DFT results

Q: What does HSE give for a random alloy of BN0.969As0.031 [F-43m]?
A: The theoretical band gap is 4.93 eV.

Task: estimate the r²SCAN result for tetragonal PdFeZr2Sb2 [I-42d].
Answer: theoretical band gap 0.86 eV